1. zinc silicon phosphide (ZnSiP2) [P-4m2]: r²SCAN cell volume per atom 18.9 Å^3/atom